- MnPd(110) (P4/mmm) on BeS(110) (F-43m): r2SCAN+rVV10 shortest distance across 2.31 Å, interface dipole -0.33 eV